Calculated properties

| crystal | symmetry | theory | remark | magnetic moment [μB/formula unit] |
|---|---|---|---|---|
| rhombohedral InPF6 | R-3 | r2SCAN meta-GGA | - | 0.00 |
| orthorhombic Ta2NbTiS8 | Pmm2 | DFT-LDA | - | 0.00 |
| α-ThSi2-type LaSi2 | - | r2SCAN meta-GGA | - | 0.00 |
| Rb4Ge3SiTe6 | P21 | r²SCAN+rVV10 | - | 0.00 |
| rhombohedral Fe5Co2Ni | R3m | HSE06 hybrid DFT | another spin order may be lower | 19.94 |
| hexagonal LuNbN2 | P6_3/mmc | r2SCAN meta-GGA | - | 0.00 |
| orthorhombic RuIrO4 | Cmmm | r2SCAN meta-GGA | the magnetic order is undecided | 0.2 |
| triclinic Nd8YCr7O24 | P-1 | r²SCAN+U | 4f moments left out | 3.00 |
| SrPbO3 | Imma | r²SCAN+rVV10 | - | 0.00 |
| orthorhombic Ba3Au2Al2 | Immm | r2SCAN meta-GGA | - | 0.00 |
| orthorhombic Ba2PtO3 | Immm | r2SCAN meta-GGA | - | 0.00 |
| Ti6C2N | P42/mnm | r2SCAN meta-GGA | - | 0.00 |